Within PBEsol, AsInO₃ in No. 33 (remark: doubtful) is found to have a directionally averaged hole effective mass (harmonic mean) of 1.604 m₀.

Within MGGAC, Sr3Zn3BiAs2H3 in R3 is found to have a directionally averaged hole effective mass (harmonic mean) of 0.272 m₀.

Within r²SCAN, Ag₂SiS₃ in No. 9 (remark: doubtful) is found to have a directionally averaged hole effective mass (harmonic mean) of 1.669 m₀.

Within PBEsol, BaHfV₂O₈ in No. 164 (remark: doubtful) is found to have a directionally averaged hole effective mass (harmonic mean) of 2.217 m₀.

TlMgBiI6 in P312 was studied in r²SCAN (remark: doubtful), where its directionally averaged hole effective mass (harmonic mean) equals 2.849 m₀.

ZrSnSSe3 in Pm was studied in r²SCAN+D3(BJ), where its directionally averaged hole effective mass (harmonic mean) equals 0.542 m₀.

Bi₂In₂Se₃Te₃ in No. 160 was studied in mBEEF, where its directionally averaged hole effective mass (harmonic mean) equals 0.635 m₀.

Within PBEsol, Li₂InAlS₄ in No. 82 is found to have a directionally averaged hole effective mass (harmonic mean) of 0.842 m₀, a polycrystalline shear modulus in the Voigt-Reuss-Hill approximation of 18.61 GPa, a Hill-averaged Young's modulus of 48.84 GPa, a C11 of 57.83 GPa, a C12 of 30.94 GPa and a C13 of 38.52 GPa.

Within PBEsol, CuIn₄AlTe₈ in No. 111 is found to have a directionally averaged hole effective mass (harmonic mean) of 0.164 m₀, a polycrystalline shear modulus in the Voigt-Reuss-Hill approximation of 15.46 GPa, a Hill-averaged Young's modulus of 39.28 GPa, a C11 of 40.95 GPa and a C12 of 20.03 GPa.

Na₂Li₂PtO₄ in No. 12 was studied in r²SCAN (remark: doubtful), where its directionally averaged hole effective mass (harmonic mean) equals 2.345 m₀.

PbMg₂Se₂Te in No. 71 (+2.25% strain along [001], no Poisson relaxation) was studied in r²SCAN, where its directionally averaged hole effective mass (harmonic mean) equals 0.150 m₀, its E_strain equals 4.119 meV/atom and its axial stress under uniaxial loading (tensile positive) equals 2.238 GPa.

Within r²SCAN, Li₂HfWO₆ in No. 148 is found to have a directionally averaged hole effective mass (harmonic mean) of 1.878 m₀.

Within PBEsol, Ag₂ScAlSTe₃ in No. 1 is found to have a directionally averaged hole effective mass (harmonic mean) of 0.597 m₀.

Within PBEsol, Zn₆S₃SeTe₂ in No. 8 is found to have a directionally averaged hole effective mass (harmonic mean) of 0.273 m₀.

Within HSE12s, Sr₂RuTlO₆ in No. 225 (remark: not the ground state) is found to have a directionally averaged hole effective mass (harmonic mean) of 1.891 m₀ and a highest spin moment of any atom of 1.933 μB.

Within PBEsol, AgAlSe₂O₈ in No. 12 (at 4 GPa) (remark: doubtful) is found to have a directionally averaged hole effective mass (harmonic mean) of 1.913 m₀.